Computed values

Crystal; Space group; Functional; Result
YCr2SbO6; C2/c; PBE+U; total spin moment per formula unit 0.00 μB
Sr2BC3N3; R3m; r²SCAN; magnetic moment 0.00 μB per formula unit